With r²SCAN, we obtain for GaAuPd in P-62m an interband contribution to ε2 at 3 eV of 11 and an interband contribution to ε2 at 5 eV of 7.0.

Calculations on TaHS in P-3m1 with r2SCAN+rVV10 yield an interband contribution to ε2 at 0.5 eV of 9.6, an interband contribution to ε2 at 0.75 eV of 7.5, an interband contribution to ε2 at 1 eV of 7.1, an interband contribution to ε2 at 1.25 eV of 6.5, an interband contribution to ε2 at 1.5 eV of 5.9 and an interband contribution to ε2 at 2 eV of 8.3.

Calculations on PdSrLi in P4/nmm with r²SCAN yield an interband contribution to ε2 at 3 eV of 8.2 and an interband contribution to ε2 at 5 eV of 3.3.

Calculations on Zr2BBi in P63/mmc with r²SCAN yield an interband contribution to ε2 at 3 eV of 11 and an interband contribution to ε2 at 5 eV of 10.

With r²SCAN, we obtain for InAg3Y2 in Fmmm an interband contribution to ε2 at 0.5 eV of 83, an interband contribution to ε2 at 0.75 eV of 53, an interband contribution to ε2 at 1 eV of 31, an interband contribution to ε2 at 1.25 eV of 19, an interband contribution to ε2 at 1.5 eV of 15 and an interband contribution to ε2 at 2 eV of 12.

Calculations on Rh2TiHf3 in P4mm with r²SCAN yield an interband contribution to ε2 at 3 eV of 15 and an interband contribution to ε2 at 5 eV of 9.5.

With r²SCAN, we obtain for Ga4AuCu in P4/mmm an interband contribution to ε2 at 0.5 eV of 64, an interband contribution to ε2 at 0.75 eV of 62, an interband contribution to ε2 at 1 eV of 54, an interband contribution to ε2 at 1.25 eV of 28, an interband contribution to ε2 at 1.5 eV of 20 and an interband contribution to ε2 at 2 eV of 25.

Calculations on BiPd2Sr2 in Immm with r2SCAN+rVV10 yield an interband contribution to ε2 at 3 eV of 7.7 and an interband contribution to ε2 at 5 eV of 5.1.

With r²SCAN, we obtain for SrMg2PtSi in I4mm an interband contribution to ε2 at 3 eV of 10 and an interband contribution to ε2 at 5 eV of 4.1.

Calculations on RhZrLa in P4/nmm with r²SCAN yield an interband contribution to ε2 at 0.5 eV of 40, an interband contribution to ε2 at 0.75 eV of 20, an interband contribution to ε2 at 1 eV of 16, an interband contribution to ε2 at 1.25 eV of 23, an interband contribution to ε2 at 1.5 eV of 25 and an interband contribution to ε2 at 2 eV of 16.

With r²SCAN, we obtain for Sc6MgNi2 in Immm an interband contribution to ε2 at 0.5 eV of 55, an interband contribution to ε2 at 0.75 eV of 52, an interband contribution to ε2 at 1 eV of 42, an interband contribution to ε2 at 1.25 eV of 31, an interband contribution to ε2 at 1.5 eV of 25 and an interband contribution to ε2 at 2 eV of 16.

With r²SCAN, we obtain for MgRh2P in Pnma an interband contribution to ε2 at 3 eV of 9.4 and an interband contribution to ε2 at 5 eV of 6.6.

Calculations on GaInLa in P3m1 with r²SCAN yield an interband contribution to ε2 at 3 eV of 14 and an interband contribution to ε2 at 5 eV of 9.3.

Calculations on AlNiY3 in Pnma with r²SCAN yield an interband contribution to ε2 at 0.5 eV of 53, an interband contribution to ε2 at 0.75 eV of 48, an interband contribution to ε2 at 1 eV of 46, an interband contribution to ε2 at 1.25 eV of 32, an interband contribution to ε2 at 1.5 eV of 23 and an interband contribution to ε2 at 2 eV of 16.

Calculations on Y6PtTe5 in C2/m with r2SCAN+rVV10 yield an interband contribution to ε2 at 3 eV of 6.0 and an interband contribution to ε2 at 5 eV of 9.7.

Calculations on GaZn2Mg3 in Cmmm with r²SCAN yield an interband contribution to ε2 at 0.5 eV of 143, an interband contribution to ε2 at 0.75 eV of 61, an interband contribution to ε2 at 1 eV of 50, an interband contribution to ε2 at 1.25 eV of 24, an interband contribution to ε2 at 1.5 eV of 14 and an interband contribution to ε2 at 2 eV of 8.5.

Calculations on La2PdCu in P21/m with r²SCAN yield an interband contribution to ε2 at 3 eV of 11 and an interband contribution to ε2 at 5 eV of 6.4.

With r2SCAN+rVV10, we obtain for Th5NiSe4 in I4/m an interband contribution to ε2 at 0.5 eV of 66, an interband contribution to ε2 at 0.75 eV of 36, an interband contribution to ε2 at 1 eV of 34, an interband contribution to ε2 at 1.25 eV of 26, an interband contribution to ε2 at 1.5 eV of 18 and an interband contribution to ε2 at 2 eV of 9.3.

With r²SCAN, we obtain for PtLi4 in I4/m an interband contribution to ε2 at 0.5 eV of 12, an interband contribution to ε2 at 0.75 eV of 25, an interband contribution to ε2 at 1 eV of 50, an interband contribution to ε2 at 1.25 eV of 34, an interband contribution to ε2 at 1.5 eV of 21 and an interband contribution to ε2 at 2 eV of 7.2.

With r²SCAN, we obtain for Sc4Cu3Au2 in C2/m an interband contribution to ε2 at 0.5 eV of 80, an interband contribution to ε2 at 0.75 eV of 40, an interband contribution to ε2 at 1 eV of 30, an interband contribution to ε2 at 1.25 eV of 21, an interband contribution to ε2 at 1.5 eV of 17 and an interband contribution to ε2 at 2 eV of 11.

Calculations on BiMnCr2O8 in Cmmm with r2SCAN+U yield an interband contribution to ε2 at 3 eV of 3.3 and an interband contribution to ε2 at 5 eV of 6.7.

Calculations on AuNbTi2 in P4/mmm with r²SCAN yield an interband contribution to ε2 at 0.5 eV of 98, an interband contribution to ε2 at 0.75 eV of 57, an interband contribution to ε2 at 1 eV of 50, an interband contribution to ε2 at 1.25 eV of 40, an interband contribution to ε2 at 1.5 eV of 40 and an interband contribution to ε2 at 2 eV of 23.

Calculations on RuMg2Ca in Cmcm with r²SCAN yield an interband contribution to ε2 at 0.5 eV of 58, an interband contribution to ε2 at 0.75 eV of 43, an interband contribution to ε2 at 1 eV of 28, an interband contribution to ε2 at 1.25 eV of 28, an interband contribution to ε2 at 1.5 eV of 22 and an interband contribution to ε2 at 2 eV of 18.

With r²SCAN, we obtain for Au3Pt3Zr2 in R32 an interband contribution to ε2 at 0.5 eV of 43, an interband contribution to ε2 at 0.75 eV of 42, an interband contribution to ε2 at 1 eV of 25, an interband contribution to ε2 at 1.25 eV of 21, an interband contribution to ε2 at 1.5 eV of 19 and an interband contribution to ε2 at 2 eV of 23.

Calculations on Ga2InBaGe in Imm2 with r²SCAN yield an interband contribution to ε2 at 3 eV of 17 and an interband contribution to ε2 at 5 eV of 5.5.

With r²SCAN, we obtain for FeW3 in Cmmm an interband contribution to ε2 at 3 eV of 19 and an interband contribution to ε2 at 5 eV of 18.

With r²SCAN, we obtain for MgNi2Cu in I4/mmm an interband contribution to ε2 at 3 eV of 10 and an interband contribution to ε2 at 5 eV of 7.1.

Calculations on AuPt12Hf3 in P4/mmm with r²SCAN yield an interband contribution to ε2 at 0.5 eV of 41, an interband contribution to ε2 at 0.75 eV of 31, an interband contribution to ε2 at 1 eV of 30, an interband contribution to ε2 at 1.25 eV of 25, an interband contribution to ε2 at 1.5 eV of 27 and an interband contribution to ε2 at 2 eV of 34.

Calculations on Sn3InAg4Sr2 in P-4m2 with r²SCAN yield an interband contribution to ε2 at 0.5 eV of 59, an interband contribution to ε2 at 0.75 eV of 35, an interband contribution to ε2 at 1 eV of 21, an interband contribution to ε2 at 1.25 eV of 19, an interband contribution to ε2 at 1.5 eV of 17 and an interband contribution to ε2 at 2 eV of 7.6.

Calculations on Ni20Nb3B6 in Fm-3m with r²SCAN yield an interband contribution to ε2 at 3 eV of 18 and an interband contribution to ε2 at 5 eV of 8.7.

With r²SCAN, we obtain for LiIr in P-6m2 an interband contribution to ε2 at 0.5 eV of 0.65, an interband contribution to ε2 at 0.75 eV of 2.9, an interband contribution to ε2 at 1 eV of 4.1, an interband contribution to ε2 at 1.25 eV of 4.6, an interband contribution to ε2 at 1.5 eV of 5.0 and an interband contribution to ε2 at 2 eV of 11.

With r²SCAN, we obtain for Sn3Mg5 in Cmmm an interband contribution to ε2 at 3 eV of 16 and an interband contribution to ε2 at 5 eV of 2.8.